Crystal & Symmetry & Functional & Result \\
\hline
SiC & Pnnm & r2SCAN meta-GGA & conventional cell volume 86.82 Å³; number of formula units Z 4; volume per atom 10.85 Å³ \\
ScSn$_{2}$TaO$_{6}$ & Amm2 & DFT (PBEsol) & conventional cell volume 272.3 Å³; number of atoms in the cell 20 \\
CsCl-type ZrZn & - & DFT (PBE) & conventional cell volume (Z = 1) 37.20 Å³ \\
TiMoCu2 & P4mm & MACE-MPA-0 (machine-learned potential) & conventional cell volume (Z = 1) 55.82 Å³; volume per atom 13.96 Å³ \\
MgZrIrAl & F$\bar{4}$3m & DFT (PBEsol) & conventional cell volume 261.5 Å³; number of atoms in the cell 16 \\
BaY$_{3}$Al$_{8}$ & P3m1 & DFT (PBEsol) & conventional cell volume (Z = 1) 251.2 Å³; volume per atom 20.94 Å³ \\
Pd$_{2}$TeSeO$_{6}$ & Cm & rVV10 & conventional cell volume 301.8 Å³; number of atoms in the cell 20 \\
orthorhombic GeSe & - & r2SCAN+rVV10 & conventional cell volume (8 atoms) 189.8 Å³ \\